CoAl3 (R-3m) / DFT (r2SCAN) (remark: another spin order may be lower) / total magnetic moment per formula unit 0.88 μB
orthorhombic Rb3VO4 (rubidium orthovanadate) (Pmn2_1) / DFT (r2SCAN) / magnetic moment 0.00 μB per formula unit